Simulation summary

[PET-OMAD-S (machine-learned potential)] TiNbSi4 [F222]: volume of the conventional unit cell (Z = 4) = 339.1 Å³
[PET-OMat-S (machine-learned potential)] Os4FeGa5 [P4/mmm]: volume of the conventional unit cell (Z = 1) = 139.3 Å³, volume per atom = 13.93 Å³
[DFT-PBEsol] BiCuSeO [P4/nmm]: volume of the conventional unit cell = 135.2 Å³, number of formula units Z = 2
[MS-B86bl] MgV₄InN₂ [P6̄m2, No. 187]: volume of the conventional unit cell = 104.6 Å³, number of atoms in the cell = 8, volume per atom = 13.07 Å³
[hybrid DFT (HSE06)] PdTl₂Br₆ [Fm3̄m, No. 225]: volume of the conventional unit cell (Z = 4) = 1137 Å³
[MACE-MPA-0 (machine-learned potential)] Ca6SnGeO2 [Fm-3m]: volume of the conventional unit cell = 900.8 Å³, number of formula units Z = 4
[r2SCAN+rVV10] BaCaNi2Ru2Ge4 [C222]: volume of the conventional unit cell = 370.4 Å³, number of formula units Z = 2
[rev-vdW-DF2] AsP₅ [Cm, No. 8]: volume of the conventional unit cell (Z = 2) = 240.4 Å³, volume per atom = 20.04 Å³
[r2SCAN+rVV10] Mg₅O₃Se₂ [P4̄2m, No. 111]: volume of the conventional unit cell = 662.8 Å³, number of atoms in the cell = 40
[r2SCAN+D4] Cd₂ZnO₃ [Cc, No. 9]: volume of the conventional unit cell = 347.2 Å³, number of formula units Z = 4, volume per atom = 14.47 Å³
[DFT-PBEsol] β1-NiZn [P4/mmm, No. 123]: volume of the conventional unit cell (2 atoms) = 22.99 Å³
[DFT (r2SCAN)] MnV₃Se₆ [R3, No. 146]: volume of the conventional unit cell (hexagonal axes) = 611.1 Å³, number of formula units Z = 3, volume per atom = 20.37 Å³
[DFT (r2SCAN)] CsCuSi₂ [P4₂/mmc, No. 131]: volume of the conventional unit cell (8 atoms) = 381.3 Å³, volume per atom = 47.67 Å³
[r2SCAN+rVV10] CsKZrSe₃ [C2/c, No. 15]: volume of the conventional unit cell (24 atoms) = 827.0 Å³
[MACE-MPA-0 (machine-learned potential)] Ta₈Ge₃C [P422, No. 89]: volume of the conventional unit cell (12 atoms) = 192.1 Å³
[mBEEF] NiRhAl₄ [P4/mmm, No. 123]: volume of the conventional unit cell = 93.29 Å³, number of formula units Z = 1